DFT results

[hybrid DFT (HSE06)] monoclinic CaMg2F6 (space group C2/m, No. 12): electronic permittivity = 1.89, refractive index = 1.37, birefringence = 0.016, reflectance below the gap = 0.025, electronic polarisability = 6.39 Å³ per formula unit; vs experiment: CaMg2F6 (phase not stated): refractive index 1.405 (at 589 nm, least principal value)
[r²SCAN with HSE06 band edges] BaSr2F6 (space group I4/mmm), Sm on Sr's site, in the growth that favours it most: formation energy with Fermi level in mid gap = -2.68 eV